DFT results

| Compound | Space group | Case | measured | Method | Remark | Result |
|---|---|---|---|---|---|---|
| rutile SnO₂ | - | fluorine incorporated on the oxygen sublattice, at the allowed chemical potentials that minimize its formation energy | - | r2SCAN with HSE06 band edges | further charges may be stable | formation energy with Fermi level at valence band top (charge +1) -2.42 eV; formation energy with Fermi level at valence band top (charge 0) 0.39 eV |
| C₄H₂₀MnN₂O₁₀S₂ | P-1 | - | - | r2SCAN+U+rVV10 | - | shear modulus 12.1 GPa; Young's modulus 31.8 GPa; Poisson ratio 0.32; density 1.91 g/cm³; hydrostatic bulk modulus 22.6 GPa; universal anisotropy index 3.9 |
| Ti2Ni2Cu2InAl | P-4m2 | - | - | r²SCAN | - | electrons per atom (filled shells, In 5s) 1.2; band centre from the Fermi level (filled shells, In 5s) -6.84 eV; electrons per atom (filled shells, In 5p) 2.9; band centre from the Fermi level (filled shells, In 5p) -3.30 eV; electrons per atom (filled shells, Al 3p) 2.8; band centre from the Fermi level (filled shells, Al 3p) -3.39 eV |
| L12 PtNi₃ | Pm-3m | (001) biaxial strain, ε∥ = +1.5%, ε⊥ = 0 | unstrained PtNi3 (Cu3Au type, Pm-3m): saturation moment per atom 0.415 μB (0 K, ordered state) | r²SCAN | - | net magnetic moment 0.73 μB per atom |
| Mn₂Fe₄Ge₂C | Fmmm | - | - | r²SCAN | - | largest spin moment within a sphere 2.78 μB; best other order less best altermagnet -128 meV per magnetic atom |
| SrAgSn2 | Cmcm | - | - | r²SCAN | - | resistivity times mean free path along worst axis 74.4 ×10⁻¹⁶ Ω m² |
| Al₄AsSb₃ | I-42m | - | - | r²SCAN | - | formation energy -0.35 eV per atom |
| HfRuTiSi₂ | I-4m2 | lattice fixed to that of HfRuNiSi₂ | - | GGA-PBEsol | - | lowest optical phonon at the zone centre (negative if imaginary) 128.0 cm⁻¹ |
| a-Si₀.₅₁Mg₀.₄Ta₀.₀₉Ox | - | - | - | HSE | a learned potential made the glass | computed gap with tail states 5.463 eV |
| n = 2 Ruddlesden–Popper Sr₃Ti₂O₇ | - | - | - | HSE | - | computed smallest direct gap 3.716 eV |
| BaMg₂Ge₂ | - | (100) surface slab, around 9 Å in thickness | - | HSE12 | doubtful: this k-mesh is coarse for a metal | work function 3.02 eV |
| AlSb(110)/CuGaSe₂(110) heterojunction, coincidence cell 2 | - | - | - | r2SCAN+rVV10 with HSE06 band edges | - | valence offset (film less substrate) 0.0432 eV; conduction offset (film less substrate) 0.234 eV |
| Li2SrSiO4 | P3121 | - | - | r²SCAN | - | mean on site force constant (Li) 83 N/m; mean on site force constant (Sr) 134 N/m; mean on site force constant (Si) 729 N/m; mean on site force constant (O) 263 N/m |
| DyCuW₂O₈ | P-1 | - | - | r²SCAN | - | static dielectric constant 17.6 |
| In₀.₅Al₀.₄₃₇₅Ga₀.₀₆₂₅As/InAs₁₋ₓPₓ (x = 0.25) heterojunction, (001) orientation, at the in-plane lattice constant of InP | - | - | - | HSE06 + SOC | - | electron barrier from the first layer into the second -0.485 eV; hole barrier from the first layer into the second -0.247 eV; computed first layer's gap 1.30 eV; computed second layer's gap 0.570 eV |
| TiCd₂Sn | P4/mmm | lattice fixed to that of TiAu₂Sn | - | LAK | - | computed band gap 0.00 eV |